Computed values

Crystal & Space group & Theory & Result \\
\hline
GdLiSi$_{2}$ & Pnma & DFT-r2SCAN & cell volume (Z = 4) 301.6 Å³ \\
lonsdaleite (C) & - & DFT-PBE & cell volume (4 atoms) 22.84 Å³ \\